Computed values

When Cs$_{3}$NbCl$_{8}$ (P6$_{3}$mc) is calculated with r²SCAN+rVV10, the cell volume V (Z = 2) is 776.6 Å³.